First-principles data

r2SCAN+rVV10 run on monoclinic Ge₂S₃F₂ (C2/c) finished: unit-cell volume = 579.0 Å³, number of formula units Z = 4
HSE06 hybrid DFT run on orthorhombic MgPb₂SSe₂ (Imm2) finished: unit-cell volume = 306.2 Å³, number of formula units Z = 2, volume per atom = 25.52 Å³
mBEEF run on tetragonal NiLi₃O₂ (P4₂/mnm) finished: unit-cell volume (Z = 2) = 126.2 Å³
r2SCAN+D4 run on monoclinic InAlAg₂MgSr (C2/m) finished: unit-cell volume (Z = 4) = 561.6 Å³